Simulation summary

* orthorhombic SnAuMgSc (space group #47): DFT (r2SCAN) Sc-site Vzz -0.92 ×10²¹ V/m², ηQ(Sc) 0.23, Sc NQCC (absolute value) 4.88 MHz, highest nuclear quadrupole resonance frequency of scandium 1.04 MHz, Mg-site Vzz -0.86 ×10²¹ V/m², ηQ(Mg) 0.62
* orthorhombic PdRhGe (space group #62): DFT (r2SCAN) K0 178 GPa
* monoclinic SnIn2Na2Se6 (space group #12): r²SCAN+rVV10 formation energy relative to the convex hull 9 meV per atom, E_coh 3.32 eV per atom, crystallographic density Dx 5.15 g/cc, SOC-corrected formation energy -0.847 eV per atom
* orthorhombic PtScP (space group #62), conduction electrons: r²SCAN + SOC (remark: The undoped crystal's own electrons and holes change the coefficient by 10 μV/K or more up to 10²⁰ per cm³ at 300 K, up to 10²⁰ at 600 K and up to 10²¹ at 900 K, and the second set's often at heavier doping and lower temperature too. Those values hang on the overlap, and on giving electrons and holes the same relaxation time. r2SCAN can close a real gap. HSE06 gives these bands no gap) Seebeck coefficient S at T = 300 K and doping concentration 1e+18 cm⁻³ -4 uV/K, Seebeck coefficient S at T = 300 K and doping concentration 1e+19 cm⁻³ -5 uV/K, Seebeck coefficient S at T = 300 K and doping concentration 1e+20 cm⁻³ -13 uV/K, Seebeck coefficient S at T = 300 K and doping concentration 1e+21 cm⁻³ -22 uV/K
* tetragonal AlAu4Ti3 (space group #139): PET-OMat-S (machine-learned potential) C44 66.50 GPa, Voigt-Reuss-Hill Poisson ratio ν_VRH 0.398, polycrystalline P-wave velocity 3.820 km/s, transverse elastic wave velocity in the polycrystal 1.570 km/s, θD from elastic constants 205.3 K
* tetragonal cuprous aluminum tetrabromide (CuAlBr4) (space group #112), Al_i defect: r²SCAN+rVV10 with HSE06 band edges (remark: further charges may be stable) ZPL energy for hole capture by the 0 charge state 2.49 eV, Franck–Condon relaxation energy on hole trapping by the 0 charge state 0.76 eV, ⟨ħω⟩ (h⁺ capture, initial q = 0) 21 meV, classical activation energy for non-radiative capture of a hole by the defect with charge 0 0.97 eV, free-to-bound emission peak (radiative hole capture, initial q = 0) 1.72 eV, full width at half maximum of the emission band at 300 K for hole capture at charge 0 0.48 eV
* ScZr3Ru4 (space group R-3m): DFT (r2SCAN) R at λ = 450 nm 47 %, R at λ = 550 nm 48 %, R at λ = 633 nm 54 %, R at λ = 650 nm 55 %
* orthorhombic Zn2Ca (space group #74): optB86b-vdW formation energy per atom -0.3 eV per atom; vs observed: formation enthalpy -22.5 kcal/mol (298 K)
* orthorhombic GaDy3O6 (space group #36): DFT (r2SCAN) total (electronic + ionic) dielectric constant 13
* cubic Al2Ni (space group #225): SCAN+rVV10 formation energy per atom -0.5 eV per atom
* CuAu-ordered In0.5Al0.5As: r²SCAN + SOC undoped conductivity σ along lattice vector a divided by scattering time τ at 600 K 3.5e-05 ×10¹⁸ per Ω m s, undoped conductivity σ along lattice vector a divided by scattering time τ at 900 K 0.0032 ×10¹⁸ per Ω m s, undoped electrical conductivity over relaxation time along the c axis at 600 K 2e-05 ×10¹⁸ per Ω m s, undoped electrical conductivity over relaxation time along the c axis at 900 K 0.0018 ×10¹⁸ per Ω m s
* monoclinic TiPt2S6 (space group #12): r²SCAN+rVV10 Ti-site Vzz -1.26 ×10²¹ V/m², ηQ(Ti) 0.33, Ti NQCC (absolute value) 7.52 MHz, highest nuclear quadrupole resonance frequency of titanium 1.59 MHz
* tetragonal AgPt2Ca3 (space group #123): DFT (r2SCAN) ε2 at 0.5 eV excluding the intraband (Drude) term 17, ε2 at 0.75 eV excluding the intraband (Drude) term 15, ε2 at 1 eV excluding the intraband (Drude) term 20, ε2 at 1.25 eV excluding the intraband (Drude) term 39, ε2 at 1.5 eV excluding the intraband (Drude) term 39, ε2 at 2 eV excluding the intraband (Drude) term 11
* tetragonal Li7O2Cl3 (space group #139), under 3 GPa: DFT-PBEsol total (electronic + ionic) dielectric constant 14
* monoclinic InLa2Rb3O6 (space group #12): DFT (r2SCAN) formation energy relative to the convex hull 52 meV per atom, E_coh 4.87 eV per atom, crystallographic density Dx 5.63 g/cc
* triclinic C20H24CuN18O8 (space group #2): r²SCAN + SOC orbital moment per Cu atom for M ∥ [1 −0.35 0.55] 0.022 Bohr magnetons, orbital moment per Cu atom for M ∥ [1 −0.33 −0.79] 0.028 Bohr magnetons
* hexagonal Bi2PtSr6 (space group #189): r²SCAN+rVV10 Pt 5d electron count per atom (filled states) 9.5, Pt 5d-band center vs. EF (occupied states) -2.69 eV, Bi 6s electron count per atom (filled states) 1.9, Bi 6s-band center vs. EF (occupied states) -10.85 eV, Bi 6p electron count per atom (filled states) 4.9, Bi 6p-band center vs. EF (occupied states) -2.36 eV
* CsPt(SO4)2 (space group P-1): r²SCAN shifted to the HSE06 gap theoretical absorption threshold measured from the band-gap energy 0.09 eV, ideal solar cell efficiency for a 0.5 μm thick absorber with direct absorption only 24.8 %
* monoclinic boroethane (B2H6) (space group #14): hybrid DFT (HSE06) theoretical energy gap 6.8 eV
* orthorhombic Zn4PdTi5 (space group #47): DFT (r2SCAN) Ti 3d PDOS at EF (states/eV/Ti atom) 0.88, Pd 4d PDOS at EF (states/eV/Pd atom) 0.22, Zn 3d PDOS at EF (states/eV/Zn atom) 0.016
* SrV4O9 (space group P4/n): r²SCAN+U splitting between the top valence band and the next same-spin band 0.00 eV
* rhombohedral cadmium carbodiimide (CdCN2) (space group #166), (0001)-plane biaxial strain: -1%: DFT (r2SCAN) frequency of the lowest Γ-point optical mode (negative values denote imaginary frequencies) 199.3 cm^-1, average high-frequency dielectric constant 4.158, orientationally averaged refractive index in the long-wavelength limit 2.039, extraordinary minus ordinary refractive index 0.656
* cubic PdRb2F6 (space group #225), H_i defect, under the most favorable growth conditions for the defect: r²SCAN with HSE06 band edges defect formation energy ΔHD,q (q = +1, EF = EV) -1.51 eV, defect formation energy ΔHD,q (q = 0, EF = EV) 0.86 eV, defect formation energy ΔHD,q (q = -1, EF = EV) 4.57 eV
* orthorhombic indium sesquiselenide (In2Se3) (space group #44), In_Se defect, under growth conditions most conducive to the defect, on the 2a site at (0, 0, 0.28): r²SCAN+rVV10 with HSE06 band edges (remark: further charges may be stable) defect formation energy ΔHD,q (q = +1, EF = EV) 0.60 eV, defect formation energy ΔHD,q (q = -1, EF = EV) 2.77 eV
* orthorhombic dirubidium pentasulfide (Rb2S5) (space group #19): r²SCAN+rVV10 per-axis rms displacement of Rb atoms from equilibrium at 298 K 0.162 Å, per-axis rms displacement of S atoms from equilibrium at 298 K 0.170 Å
* rhombohedral dimolybdenum trioxide (Mo2O3) (space group #167): DFT (r2SCAN) formation energy per atom -1.9 eV per atom
* V(PO4)(OH) (space group P-1): r²SCAN+U VBM offset between the two spin channels 1.00 eV, opposite-spin conduction band edge above the CBM 0.82 eV
* hexagonal EuCsS2 (space group #194): r²SCAN+rVV10 theoretical total gap width in the non-metallic spin channel 3.20 eV
* rhombohedral ordered GaP0.6Sb0.4 (space group #160): DFT-PBEsol C44 35.09 GPa, Voigt-Reuss-Hill Poisson ratio ν_VRH 0.259, HV (empirical estimate) 5.748 GPa, polycrystalline P-wave velocity 4.902 km/s, transverse elastic wave velocity in the polycrystal 2.794 km/s, θD from elastic constants 323.6 K
* CaAgAu4 (space group F-43m): DFT (r2SCAN) electronic density of states at the Fermi level N(EF) 0.29 per eV per atom
* orthorhombic Rh2MgCaC2 (space group #69), same cell size and shape as CaMgRh2N2: MS-PBEl density of states within about 0.4 eV of the Fermi energy 0.392 states/eV per atom
* P63/mmc NbSe2(0001) on Pmn21 Ag3AsS4(110): r²SCAN+rVV10 (remark: this method failed a lab check: work of separation) interface separation energy 0.291 J m-2